La2TiO4S (space group Imm2) by r²SCAN → unit cell volume 289.0 Å³, number of formula units Z 2, volume per atom 18.06 Å³
Rh4NiPdZn6 (space group I4/mmm) by r²SCAN → unit cell volume (24 atoms) 316.8 Å³